Computed values

Q: What does revTPSS give for orthorhombic CdSnSb$_2$ (space group Amm2, orthorhombic) (remark: doubtful: it includes the strain energy of another functional's geometry)?
A: The energy relative to the I$\bar{4}$2d ordering is 42.96 meV/atom.